Calculated properties

| compound | space group | theory | volume of the unit cell (10 atoms) [Å³] |
|---|---|---|---|
| monoclinic FeMnS3 | P2_1/m, #11 | PET-OMat-S (machine-learned potential) | 154.2 |